Computed values

Crystal & Symmetry & Theory & ΔE_f [eV per atom] \\
\hline
Y2CoNiB2N2 & No. 115 & MACE-MPA-0 (machine-learned potential) & -1.13 \\
Ba2PtAu6Zn & No. 12 & r²SCAN & -0.55 \\